Simulation summary

Y2MgRh4Sn3 (P-4m2) by r2SCAN meta-GGA → V/N 20.4 Å^3/atom
Pb2SSe (P-4m2) by GGA-PBEsol → lowest ω_opt(Γ) (< 0 if imaginary) -27.84 cm⁻¹
molybdenum fluoride MoF3 (R-3c) by r2SCAN+U → root-mean-square displacement of Mo along one axis at 0 K 0.036 Å, root-mean-square displacement of F along one axis at 0 K 0.066 Å
AuAsS (Pnma) by r2SCAN+D4 (remark: doubtful: it includes the strain energy of another functional's geometry) → ΔE_f 0.00 eV atom⁻¹